Calculated properties

compound  symmetry  theory  result
CsCl-type RhHf  -  DFT-LDA  unit cell volume 32.82 Å³; number of atoms in the cell 2
lanthanum gold oxide LaAuO  P4/nmm  HSE06 hybrid DFT  unit cell volume 124.9 Å³; number of formula units Z 2
barium zirconium titanium oxide Ba2ZrTiO6  Amm2  PET-OMat-S (machine-learned potential)  unit cell volume (20 atoms) 289.8 Å³; volume per atom 14.49 Å³
intermetallic Ba2Ca4Sr3Mg3  C2/m  SG4  unit cell volume (24 atoms) 1002 Å³